Task: estimate the RPA@r²SCAN result for Pt2B (space group #225).
Answer: E − E(Pnnm) 70.33 meV/atom